First-principles data

PuFe2GeC (Cmcm) by DFT-r2SCAN => C-site V_zz -1.90 ×10²¹ V/m², η_Q(C) 0.09
mercury arsenide (HgAs2) (I4_122) by r2SCAN+rVV10 => DOS(E_F) (with SOC) 0.10 per eV per atom
Ni2CuAl3 (P4/mmm) by rev-vdW-DF2 (remark: doubtful: it includes the strain energy of another functional's geometry) => ΔE_f -0.5 eV/atom
Ti7W5 (Cmmm), +3% biaxial strain in the (001) plane by EAM (force field) => strain energy 21.26 meV atom⁻¹, average in-plane stress (tensile positive) 6.545 GPa
palmierite-type Pb3V2O8 by DFT-r2SCAN => strain ε of the best symmetry-retaining coincidence lattice with 4H-SiC(0001) 6.5 %, smallest commensurate supercell area on 4H-SiC(0001) with strain ≤ 2% 213 Å², in-plane strain for the best simple match to a 4H-SiC(0001) substrate without symmetry breaking 6.5 %, lattice mismatch strain on 4H-SiC(0001) (best simple match) 6.5 %
CoTi4(PO4)6 (R-3) by r2SCAN+U => vibrational free energy at 50 K 93 meV atom⁻¹, vibrational free energy at 100 K 92 meV atom⁻¹, vibrational free energy at 200 K 85 meV atom⁻¹, vibrational free energy at 298 K 73 meV atom⁻¹, vibrational free energy at 600 K 2 meV atom⁻¹, vibrational free energy at 1000 K -142 meV atom⁻¹
NdScO3 (Pnma) by revPBE+D3 => static k value 26 [measured: static permittivity = 27 (polycrystal, 298 K)]
magnesium nickel tantalum oxide (Mg2Ni2Ta2O9) (P-3c1) by r2SCAN+U shifted to the HSE06 gap => zero-frequency electronic refractive index 2.01, ε_∞ 4.03, real part of the complex refractive index at 589 nm 2.05, Δn(λ → ∞) 0.050, birefringence Δn at 589 nm 0.054, Abbe number 37
greenockite (CdS) by MS2 => K_0 60 GPa [measured: bulk modulus = 59 GPa (hexagonal, 293 K, polycrystal average from single-crystal data)]
Ti-Mn-Fe compound Ti5MnFe4 (P4/mmm) by DFT-r2SCAN => number of 3d electrons per titanium atom in filled states 2.9, Ti 3d-band center vs. E_F (occupied states) -2.17 eV, number of 3d electrons per manganese atom in filled states 6.0, Mn 3d-band center vs. E_F (occupied states) -1.61 eV, number of 3d electrons per iron atom in filled states 7.0, Fe 3d-band center vs. E_F (occupied states) -1.87 eV
PuHCl4 (P-1) by r2SCAN+rVV10 => hole DOS effective mass 13 mₑ, valence-band effective DOS at 300 K 1.2e+21 cm⁻³, energy separation to the next valence band of the same spin 0.00 eV, absolute VBM↑–VBM↓ separation 2.11 eV
KLa2MnO5 (Immm), spins 120° spiral by DFT-PBEsol => near-Fermi-level density of states (DOS, window half-width ≈ 0.4 eV) 0.246 states/eV per atom, maximum site-projected spin moment 3.069 μ_B, relative total energy (ferromagnetic start = 0) 92.30 meV per Mn atom